DFT results

- Cs4Br3I in Cmmm: DFT (r2SCAN) volume 51 Å³/atom
- AuAl in P2_1/c: DFT (r2SCAN) energy of formation -0.3 eV/atom; vs measured: AuAl (phase not stated): formation enthalpy = -0.401 eV/atom (assumed ordered)
- FeOCl in Pca2_1: r2SCAN+U+rVV10 net moment 0.0 μB/atom
- ThRh2Si2 in I4/mmm: DFT (r2SCAN) resistivity times mean free path along worst axis 17.2 ×10⁻¹⁶ Ω m²
- Tl2(OH)Br in P2_1/m: r2SCAN+rVV10 hole mass (at 4° from the normal to the ab plane) 0.57 m_e, hole mass (at 4° from a) 0.74 m_e, hole mass (along b) 1.1 m_e
- Cu2GeTe3(121) (Imm2) on LaBr3(10-10) (P6_3/m): r2SCAN+rVV10 shortest distance across 3.26 Å, interface dipole -0.27 eV
- TaOI2Cl in C2/m: r2SCAN+rVV10 shifted to the HSE06 gap calculated onset above band gap 0.36 eV, onset of direct absorption at 10 per μm 2.72 eV, direct absorption at 589 nm 0.088 per μm, efficiency of an ideal solar cell 0.5 μm thick by direct absorption 14.9 %
- AlAs, V_Al-Te_As associate: DFT (r2SCAN) (remark: v_Al can rearrange into a lower defect) binding energy (positive if they attract) (Te_As(+1) + v_Al(0) → Te_As–v_Al(+1)) 0.73 eV, binding energy (positive if they attract) (Te_As(+1) + v_Al(-1) → Te_As–v_Al(0)) 1.19 eV, binding energy (positive if they attract) (Te_As(+1) + v_Al(-2) → Te_As–v_Al(-1)) 1.49 eV, binding energy (positive if they attract) (Te_As(+1) + v_Al(-3) → Te_As–v_Al(-2)) 1.79 eV
- La3Co7B2 in C2/m: r2SCAN+SOC spin magnetisation 0.24 T
- hcp Co in P6_3/mmc, point defect Sn_Co, substitution level 1/36: DFT (PBEsol) substitution energy 0.5 eV
- HfZr3 in Imm2: DFT (r2SCAN) mean Bader charge (Hf) -0.53 e
- Cs8CrO5(N3)3F in P1, (01-1)-oriented surface, ISPIN = 1: r2SCAN+rVV10 (remark: may be polar) surface energy 0.3 J/m2